Computed values

Compound  Symmetry  System  Functional  Calculated band gap [eV]
Ga₂CuAuO₄  P6̄m2, no. 187  at 16 gigapascals  WC  0.41
FeY  Cmcm, no. 63  -  r2SCAN  0.00